Formula  Symmetry  Theory  Remark  Result
α-AlF3  R-3c  PET-OMAD-S+D3(BJ) (machine-learned potential)  -  unit cell volume (hexagonal axes, 24 atoms) 258.2 Å³
MgCd4ZnTe6  P3m1  DFT-r2SCAN  -  cell volume V 406.9 Å³; number of atoms in the cell 12; volume per atom 33.90 Å³
Pd5Se8  F-43m  r²SCAN+rVV10  -  volume of the conventional unit cell 1131 Å³; number of formula units Z 4
Cd5ZnSe2Te4  P3m1  DFT-HSE06  -  cell volume (Z = 1) 385.3 Å³
InGa3Al4As8  R3m  HISS  -  volume of the conventional unit cell (hexagonal axes, 48 atoms) 1113 Å³; volume per atom 23.18 Å³
NbSTe  F-43m  DFT-r2SCAN  -  cell volume V 1205 Å³; number of atoms in the cell 48; volume per atom 25.11 Å³
Rh6CoPt2  C2/m  MACE-MPA-0 (machine-learned potential)  -  cell volume V (18 atoms) 256.0 Å³
Os3B4  P63/mmc  DFT-r2SCAN  -  unit cell volume 136.6 Å³; number of formula units Z 2
hexagonal MnPtGa  P63/mmc  DFT-PBE  -  unit-cell volume 90.42 Å³; number of formula units Z 2
CuNiTe2  P-3m1  PET-OMat-S (machine-learned potential)  -  unit cell volume (Z = 1) 78.37 Å³
Hf4Al3SiC7  P3m1  DFT-r2SCAN  -  unit cell volume 176.5 Å³; number of formula units Z 1; volume per atom 11.77 Å³
Ba2NdSbO6  R-3  r²SCAN+rVV10  -  cell volume (hexagonal axes) 470.1 Å³; number of formula units Z 3; volume per atom 15.67 Å³
GeInSbSe4  R3m  vdW-DF-C09  -  volume of the conventional unit cell (hexagonal axes) 521.3 Å³; number of atoms in the cell 21
Mn3SiC  I4/mcm  DFT-PBEsol  doubtful  conventional cell volume (20 atoms) 203.1 Å³
La5Si3  I4/mcm  DFT-PBE  -  volume of the conventional unit cell 893.0 Å³; number of atoms in the cell 32; volume per atom 27.91 Å³
CaMg5SnGeO2  Amm2  MACE-MPA-0 (machine-learned potential)  -  conventional cell volume 340.7 Å³; number of formula units Z 2; volume per atom 17.04 Å³
Ti6Nb2CN  Fm-3m  DFT-HSE06  -  volume of the unit cell 583.4 Å³; number of formula units Z 4
Ag12CuAu  Cmmm  PET-OMat-S (machine-learned potential)  -  unit cell volume 487.9 Å³; number of formula units Z 2; volume per atom 17.43 Å³
MgHg3S4  R3m  DFT (LDA)  -  unit-cell volume (hexagonal axes) 578.3 Å³; number of formula units Z 3; volume per atom 24.09 Å³
Pd2Se3  R-3c  DFT-r2SCAN  -  conventional cell volume (hexagonal axes, Z = 6) 612.9 Å³; volume per atom 20.43 Å³
cotunnite (lead chloride)  Pnma  BEEF-vdW  -  cell volume (12 atoms) 349.8 Å³
Sc6Pt5Ge  P2/m  DFT-r2SCAN  -  unit cell volume 214.7 Å³; number of formula units Z 1; volume per atom 17.89 Å³
Ir2Co3Rh  Pmm2  DFT-PBEsol  -  unit cell volume 73.47 Å³; number of atoms in the cell 6; volume per atom 12.25 Å³
CsAgS  P-6m2  MS0  -  unit cell volume 89.83 Å³; number of formula units Z 1